Calculated properties

formula  space group  method  remark  total spin moment [μB per formula unit]
ZnRuLaSr3O8  Amm2, #38  TM  other calculations of this phase find no net moment  3.00
MnNi2  C2/m  r²SCAN+rVV10  not the ground state  5.00
NiNbGe  Pnma, #62  DFT-PBE  -  0.00
Ca2CoMoO6  C2/m  r²SCAN+U  -  0.00
FeReP  Pnma, #62  r²SCAN+rVV10  -  0.00
ilmenite-type IrMnO3  -  vdW-DF2  not the ground state  0.00
BaZnOS  Cmcm  DFT-r2SCAN  -  0.00
L12 Pt3Er  -  OFR2  other calculations of this phase find no net moment  3.03
RhLiF4  Cmmm, #65  DFT-r2SCAN  -  0.00
SnGeSe2  R3m, #160  r²SCAN+rVV10  -  0.00
Th2Ac2O7  Fd-3m, #227  r²SCAN+rVV10  -  0.00
cubic perovskite strontium lithium hydride  -  DFT-PBE  -  0.00
Li5CN3  P-6m2, #187  DFT-r2SCAN  -  0.00
Cs2CdFe3F12  C2/m  r²SCAN+U  -  4.00
AlGaSe3  Pnma, #62  r²SCAN+rVV10  -  0.00
BiMn2ScO6  R3  DFT-r2SCAN  -  8.0
BaMnSb2  I4/mmm  DFT-PBEsol  -  0.00
BiAg2O4  C2/c, #15  DFT-r2SCAN  -  0.00
Cu2SiO4  I-42d, #122  optB88-vdW+U  other calculations of this phase find no net moment  2.02
OsSrF6  R-3m, #166  DFT-r2SCAN  another spin order may be lower  2.0
LiBiO3 (lithium bismuthate)  R3c, #161  DFT-r2SCAN  -  0.00
VSn2PtS8  P-3m1  r²SCAN+rVV10  another spin order may be lower  1.00
Fe2Cu2Te3S  C2, #5  AM05  not the ground state  4.82
Al24In7ScP32  P-43m, #215  r²SCANh  -  0.00